r²SCAN+rVV10 run on Bi2HgO4 (space group C2/m) finished: average electron effective mass = 0.77 m_0
r²SCAN run on rock-salt HK finished: average electron effective mass = 0.53 m_0